Calculated properties

Crystal & Space group & System & Method & Result \\
\hline
CsHoZnSe3 & Cmcm & at 300 kelvin & r2SCAN+rVV10 & median heat-carrier MFP 16 nm; median group velocity of heat-carrying phonons 1.5 km s⁻¹; median phonon lifetime (heat-carrying modes) 11 ps \\
Mg6Sn10IrSbO30 & Cm & - & HSE06 & theoretical E_g^SOC 1.25 eV; density 5.74 g/cm³; decomposition energy (negative if stable) 70 meV per atom \\
La2CoInBi & P4/mmm & - & r2SCAN+rVV10 & mean net atomic charge of La from Bader analysis 1.22 e; mean net atomic charge of Co from Bader analysis -1.00 e; mean net atomic charge of In from Bader analysis -0.03 e; mean net atomic charge of Bi from Bader analysis -1.41 e \\
Ti2VO5 & C2/c & - & r2SCAN+U & bulk modulus K 189 GPa \\
Ta4GaSi & P4/mcc & - & r2SCAN & heat of formation -0.47 eV atom⁻¹ \\
stannite-type Ag2FeSnS4 & - & - & r2SCAN & vibrational free energy at 50 K 32 meV per atom; vibrational free energy at 100 K 26 meV per atom; vibrational free energy at 200 K 4 meV per atom; vibrational free energy at 298 K -29 meV per atom; vibrational free energy at 600 K -171 meV per atom; vibrational free energy at 1000 K -419 meV per atom \\
cubic diamond (carbon) & - & Cu_i & DD-RSH-CAM & E_ZPL (hole capture, initial charge 0) 3.55 eV; Franck–Condon relaxation energy on hole trapping by the 0 charge state 0.45 eV; average phonon energy for hole capture in charge state 0 81 meV; classical energy barrier for hole capture by multiphonon emission at charge 0 5.26 eV; luminescence peak if a centre of charge 0 captures a hole radiatively 3.09 eV; emission bandwidth at 300 K for hole capture by a center of charge 0 0.47 eV \\
SrCaSn4O10 & P1 & - & r2SCAN & density 5.842 g/cm³; average nearest-neighbor distance 2.060 Å; lattice parameter along the a axis 5.432 Å; b 6.177 Å; cell length c 7.491 Å; average distance from the Sn site to its first coordination shell 2.047 Å \\
CaAu2(SO4)4 & C2/m & - & r2SCAN & principal component of the electric field gradient at the calcium site 0.83 ×10²¹ V/m²; (V_xx − V_yy)/V_zz at the Ca site 0.40; Ca quadrupolar coupling magnitude 0.816 MHz; highest zero-field quadrupole resonance frequency of the Ca nuclei 0.172 MHz; principal component of the electric field gradient at the sulfur site -4.55 ×10²¹ V/m²; (V_xx − V_yy)/V_zz at the S site 0.78 \\
Zn4MnSe4S & Imm2 & at 300 kelvin & r2SCAN & 50% thermal conductivity accumulation frequency at 100 nm grain size 58 cm-1; 90% thermal conductivity accumulation frequency at 100 nm grain size 132 cm-1 \\
Cu8Al & I4/mmm & - & r2SCAN & 450 nm reflectance 55 %; 550 nm reflectance 68 %; 633 nm reflectance 84 %; 650 nm reflectance 87 % \\
ReGaSi & P4/nmm & at 600 kelvin & r2SCAN & a-axis lattice thermal conductivity of a single 100 nm grain 6.3 W/(m·K); grain-interior phonon thermal conductivity parallel to b at 100 nm grain size 6.3 W/(m·K); intragrain lattice thermal conductivity along c for a grain size of 100 nm 3.8 W/(m·K) \\